Simulation summary

An Ag vacancy defect in silver gallium sulfide (AgGaS2) (Pna2_1, no. 33) (in the growth limit that most favours this defect) was studied in r²SCAN with HSE06 band edges, where its E_f(q = +1, E_F = E_VBM) equals 1.52 eV, its E_f(q = 0, E_F = E_VBM) equals 1.15 eV and its E_f(q = -1, E_F = E_VBM) equals 1.27 eV. Within r²SCAN+U, NaNiIrO4 (Imma) is found to have a formation energy of -1.24 eV atom⁻¹. Within DFT-r2SCAN, MgAs2Se4 (C2/m) is found to have a linear pressure coefficient of E_g of -153 meV/GPa, a calculated hydrostatic deformation potential of the gap (dE_g/dlnV) of 4.12 eV, a calculated volume deformation potential of the minimum direct band gap of 1.80 eV and a bulk modulus of elasticity of 26.9 GPa. A Ge vacancy defect in ordered GeSe0.875S0.125 (P-1, no. 2) (Wyckoff 2i, at 0.33 0.73 0.63 in direct coordinates) was studied in r²SCAN+rVV10 with HSE06 band edges, where its acceptor ionization energy (0/1-) equals 0.04 eV, its (0/1-) acceptor level below the conduction band equals 1.37 eV, its (1-/2-) double acceptor level above the valence band equals 0.18 eV and its (1-/2-) double acceptor level below the conduction band equals 1.23 eV. Within DFT-r2SCAN, Ba2CuO4 (I4/mmm, no. 139) is found to have an interband imaginary permittivity ε″ at 0.5 eV of 9.1, an interband imaginary permittivity ε″ at 0.75 eV of 3.4, an interband imaginary permittivity ε″ at 1 eV of 3.9, an interband imaginary permittivity ε″ at 1.25 eV of 7.0, an interband imaginary permittivity ε″ at 1.5 eV of 7.0 and an interband imaginary permittivity ε″ at 2 eV of 6.3. HfZrSeS5 (Pm) was studied in r²SCAN+rVV10 and r²SCAN (remark: signs depend on the cell's orientation), where its e31 coefficient equals 0.03 C m⁻², its e32 coefficient equals 0.01 C m⁻², its e33 coefficient equals 0.07 C m⁻² and its e35 coefficient equals 0.00 C m⁻². Within r²SCAN+rVV10, C9H15N5O3 (P-1, no. 2) is found to have a B/G of 2.41, a P-wave velocity V_P of 4.19 km/s, a transverse speed of sound of 2.17 km/s, an average acoustic velocity of 2.42 km/s, a characteristic Debye temperature Θ of 362 K and a theoretical minimum κ_L of 1.2 W/(m K). Within DFT-r2SCAN, sodium plumbite (Na2PbO2) (Pbcn, no. 60) is found to have a CBM effective mass of 1.20 mₑ. MgY5 (P4/mmm, no. 123) was studied in DFT-r2SCAN, where its d(log moment)/d(log volume) equals 0.39 and its bulk modulus of elasticity equals 40.6 GPa. Within DFT-r2SCAN, Ca4ZnIn (C2/c) is found to have a volume of 31.7 Å³ per atom. Within rMGGAC, a substitutional Bi impurity at the Si site (site 2 of 2) in Al9FeMg3Si5 (P31m, no. 157) (1-in-15 replacement) is found to have an electronic density of states near the Fermi level (within about 0.4 eV) of 0.184 states/eV per atom. Within r²SCAN+rVV10, Ba2Cu2LaSi2 (R-3m, no. 166) is found to have an energy barrier for interlayer sliding of 0.22 meV/Å^2 and a sliding energy barrier (higher value if there are two interlayer gaps) of 0.22 meV/Å^2.